Computed values

ClCs2F3Pd in Amm2 / r2SCAN + SOC / magnitude of the valence-band spin splitting 1 meV / k-linear spin-splitting coefficient of the valence band 0.06 eV Å / SOC-induced conduction-band spin splitting 0.00 meV
Sr3PdAl3Si2 in P-62m / DFT (r2SCAN) / bulk elastic modulus 61 GPa
Ga3AsS3 in Cm / DFT (r2SCAN) / E above hull 22 meV per atom / cohesion energy 3.58 eV per atom / mass density 3.99 g/cm^3
Al12Mo in Im-3 / DFT (r2SCAN) / N(EF) 0.27 per eV per atom
As2Ba2Zn in P21/c / r2SCAN+rVV10 / E above hull 106 meV per atom / cohesion energy 3.52 eV per atom / mass density 5.10 g/cm^3
AgGaHg2Te4 in I-42m, -2.25% biaxial strain in the (001) plane, other dimensions held / revPBE0 / calculated min. direct gap 1.302 eV
TiSn3S5Se3 in Pm, Bi substituting for S (site 1 of 5), 20% Bi / HSE06+D3(BJ) / calculated highest occupied to lowest unoccupied eigenvalue gap 0.000 eV
As4Fe3O16Zn3 in P21/c / r2SCAN+U / C11 92.2 GPa / C12 24.3 GPa / C13 56.5 GPa / C22 103 GPa / C23 58.2 GPa / C33 153 GPa
CdInSbTe in R3m / DFT (r2SCAN) / mass density 5.61 g/cm^3 / energy relative to the most stable decomposition products 18 meV per atom / cohesion energy 2.46 eV per atom
Al2Au3Cu in C2/m / DFT (r2SCAN) / mass density 12.3 g/cm^3
amorphous Si81Na11B8 oxide / DFT (r2SCAN) (remark: a learned potential made the glass) / ε(0) 4.387
CdSeTe4Zn4 in Imm2, at 300 K / r2SCAN+rVV10 / frequency below which phonons contribute 50% of κL 29 cm⁻¹ / frequency below which phonons contribute 90% of κL 76 cm⁻¹